Calculated properties

| formula | symmetry | functional | result |
|---|---|---|---|
| Nb6PdGa | P-3, trigonal | r²SCAN | unit cell volume 412.4 Å³; number of atoms in the cell 24; volume per atom 17.18 Å³ |
| TlGaTe2 | I4/mcm, tetragonal | CHGNet 0.3.0 (machine-learned potential) | volume of the unit cell (16 atoms) 524.4 Å³ |
| ordered Zn0.5Hg0.5S0.5Te0.375Se0.125 | P3m1, trigonal | MACE-MPA-0 (machine-learned potential) | cell volume (16 atoms) 441.5 Å³ |
| MgCd2Se3 | P63mc, hexagonal | rSCAN | unit cell volume 335.7 Å³; number of formula units Z 2 |
| W5VN6 | P3m1, trigonal | HSE | cell volume V (12 atoms) 136.2 Å³ |
| Ti4FeCd | P4/mmm, tetragonal | SevenNet-0 (machine-learned potential) | volume of the unit cell (6 atoms) 98.48 Å³ |
| α-quartz SiO2 | P3221, trigonal | MACE-MPA-0 (machine-learned potential) | volume of the unit cell 120.4 Å³; number of atoms in the cell 9 |
| ordered In0.5Ga0.5S | P-6m2, hexagonal | PBE+D3(BJ) | unit cell volume (8 atoms) 190.6 Å³ |
| MgLaAuGe2 | I-4m2, tetragonal | HSE03 | unit cell volume (10 atoms) 212.2 Å³ |
| Fe3Mn3Pt2Ni2 | Pm, monoclinic | GGA-PBEsol | unit cell volume (10 atoms) 120.6 Å³; volume per atom 12.06 Å³ |
| Zn2Be11S12 | I-4m2, tetragonal | r²SCAN | cell volume 744.5 Å³; number of formula units Z 2 |
| CdZnO2 | Cm | r²SCAN | cell volume V 224.0 Å³; number of formula units Z 4 |